Calculated properties

We ran PET-OMat-S (machine-learned potential) on tetragonal TaMoCo₅Ni intermetallic (P4/mmm) and found that its conventional cell volume is 94.38 Å³ and its number of formula units Z is 1.
We ran r2SCAN+rVV10 on orthorhombic rubidium thorium selenide RbThSe₄ (Cmmm) and found that its conventional cell volume is 374.6 Å³ and its number of atoms in the cell is 12.
We ran r²SCAN on tetragonal ScW₂Al₄ intermetallic (I4/mmm) and found that its conventional cell volume is 230.7 Å³ and its number of atoms in the cell is 14.
We ran r²SCAN on Si3As4 (Fd-3m) and found that its conventional cell volume is 1109 Å³, its number of atoms in the cell is 56 and its volume per atom is 19.80 Å³.